rhombohedral Na3 O3 S1 V1 (No. 161)
functional: r2SCAN
rigidity modulus: 18.2 GPa
Young's modulus E: 47.4 GPa
Poisson coefficient: 0.30
density: 2.61 g/cm3
inverse volume compressibility: 39.6 GPa
A^U: 0.63

tetragonal Ir2 Pb1 Y5 (No. 140)
functional: r2SCAN
rigidity modulus: 22.4 GPa
Young's modulus E: 60.2 GPa
Poisson coefficient: 0.34
density: 8.31 g/cm3
inverse volume compressibility: 63.4 GPa
A^U: 0.31